Computed values

When rhombohedral MnZrO3 (R-3, no. 148) is calculated with r²SCAN, the lowest zone-centre optic mode frequency (negative when imaginary) is 144.5 cm⁻¹.
When rhombohedral SnTaV3O12 (R3c, no. 161) is calculated with HSE06, the calculated band gap is 4.03 eV.
When orthorhombic La2ScSn2 (Immm, no. 71) is calculated with optB86b-vdW (remark: doubtful: it includes the strain energy of another functional's geometry), the formation energy is -0.72 eV atom⁻¹.
We ran r²SCAN+rVV10 on monoclinic Ag3ThI2Br6 (C2/m, no. 12) and found that its CIELAB lightness is 41, its colour parameter a* is 1, its b* is -6 and its C* (CIELAB color) is 6.
We ran r²SCAN on a-SiO2/largely crystalline HfO2 with a mixed SrO_x–LaO_x layer (75% Sr, 25% La) (remark: a learned potential made the glass) and found that its threshold voltage shift is -1.017 V, its increase in stack thickness is 2.643 angstrom and its energy difference ΔE per cation relative to the parent oxide crystal is -0.942 eV.
We ran r²SCAN on YPdPtAl (P-3m1) and found that its bulk elastic modulus is 123 GPa.
We ran r²SCAN on rhombohedral Be2Zn3SSe4 (R3m, no. 160) and found that its unit-cell edge length a is 3.826 angstrom, its c is 47.07 angstrom, its D_calc is 4.694 g/cm³, its ⟨d_NN⟩ is 2.300 angstrom, its distance from beryllium to the closest atom in its first coordination shell is 2.222 angstrom and its longest Be bond length in the first coordination shell is 2.315 angstrom.
We ran r²SCAN on orthorhombic Cr3FeB2 (Fmm2, no. 42) and found that its net spin moment is 0.21 μ_B/atom.
When Tm2V2O7 pyrochlore is calculated with r²SCAN+U, the net moment of the non-4f electrons is 2 μB per formula unit and the magnetization excluding 4f moments is 0.19 T.
We ran r²SCAN+rVV10 with HSE06 band edges on Sb_In in orthorhombic Ba2InSbSe5 (Cmc2_1, no. 36) (remark: further charges may be stable; By its imaginary polar vibration the perfect crystal would distort at 0 K, and these numbers are for the undistorted form) and found that its (+1/+2) CTL above the VBM is 0.35 eV, its (+1/+2) CTL below the CBM is 1.12 eV, its (0/+1) CTL above the VBM is 0.45 eV and its (0/+1) CTL below the CBM is 1.02 eV.
When Cd4ZnO5 (R3m) is calculated with Boltzmann equation in r²SCAN, the κ_L,max/κ_L,min at 300 K (r2SCAN, BTE) is 1.63, the r2SCAN BTE phonon thermal conductivity κ_ph in the direction of poorest heat conduction at 300 K is 4.43 W/(m K), the r2SCAN average phonon linewidth-to-frequency ratio at 300 K is 2.4 % and the direction-averaged lattice contribution to the thermal conductivity at 300 K from Boltzmann transport theory at the r2SCAN level is 6.29 W/(m K).
We ran r²SCAN on orthorhombic Ti2V10Ga3Sb (Pmmm, no. 47) and found that its shear modulus μ is 71 GPa and its Young's modulus of elasticity is 180 GPa.
We ran r²SCAN+rVV10 on tetragonal Ca4Sb2S (I4/mmm, no. 139) and found that its V_zz(Sb) is -11.6 ×10²¹ V/m², its Sb quadrupolar asymmetry parameter η_Q is 0.00, its Sb quadrupolar coupling constant C_Q (absolute value) is 152 MHz, its position of the highest-frequency peak in the antimony NQR spectrum is 45.7 MHz, its V_zz(S) is 4.33 ×10²¹ V/m² and its S quadrupolar asymmetry parameter η_Q is 0.00.
We ran r²SCAN+U on triclinic SrZnCo(PO4)2 (P-1, no. 2) (remark: without scattering by spins) and found that its lattice thermal conductivity along the a axis at 300 K from the Boltzmann transport equation with r2SCAN+U is 2.43 W/(m K), its r2SCAN+U phonon thermal conductivity in the b direction at 300 K from the Boltzmann transport equation is 2.17 W/(m K), its c-axis lattice thermal conductivity at 300 K from the Boltzmann transport equation with r2SCAN+U is 2.15 W/(m K), its maximum directional κ_L at 300 K from the r2SCAN+U phonon Boltzmann transport equation is 2.49 W/(m K) and its average κ_L at 300 K without isotope scattering (r2SCAN+U, phonon BTE) is 2.25 W/(m K).
We ran r²SCAN with spin–orbit coupling on hexagonal Ti2MnFe3 (P6_3/mmc, no. 194) and found that its Ti orbital moment for magnetization along the c axis is -0.012 μ_B.
We ran r²SCAN with spin–orbit coupling on orthorhombic Sr2MgBiSb (Cmc2_1, no. 36) and found that its hole-band spin splitting is 20 meV, its linear-in-k valence-band spin-splitting parameter is 0.69 eV Å, its conduction-band spin splitting Δ_c is 0.00 meV and its spin-splitting parameter α of the conduction band is 0.18 eV Å.
We ran PBEsol on tetragonal Ga4BP5 (I-4m2, no. 119) and found that its lowest zone-centre optic mode frequency (negative when imaginary) is 79.71 cm⁻¹, its mean κ_lat (T = 300 K) is 35.07 W/(m K), its phonon thermal conductivity perpendicular to the c-axis at 300 K is 38.87 W/(m K) and its average lattice thermal conductivity of the isotopically pure crystal at 300 K is 36.81 W/(m K).
We ran r²SCAN on cubic V6CoNi (Pm-3, no. 200) and found that its orbital-resolved DOS at E_F for V 3d (eV⁻¹ per V atom) is 0.94, its orbital-resolved DOS at E_F for Co 3d (eV⁻¹ per Co atom) is 0.70 and its orbital-resolved DOS at E_F for Ni 3d (eV⁻¹ per Ni atom) is 1.03.
We ran HSE06 on GeSbS (C2/m) and found that its density of states within about 0.2 eV of the Fermi energy is 0.093 states/eV per atom.
We ran r²SCAN on CuAu2Sn4 (C2/m) and found that its Cu–Au nearest-neighbor distance is 2.68 angstrom and its Cu–Sn nearest-neighbor distance is 2.71 angstrom.
We ran r²SCAN+U on CrMoO4 (Cmmm) and found that its stiffness matrix element C44 is 114 GPa, its stiffness matrix element C55 is 147 GPa and its stiffness matrix element C66 is 51.0 GPa.
We ran r²SCAN on tetragonal Sc4MgRh5 (P4/mmm, no. 123) and found that its bulk elastic modulus is 144 GPa.
When KYP2O6 (C2/c) is calculated with r²SCAN, the V/N is 17.1 Å³ per atom.
We ran PBEsol on tetragonal BaPtZn2Ge (I4mm, no. 107) and found that its electrical resistivity at 300 K is 26.4 μΩ cm.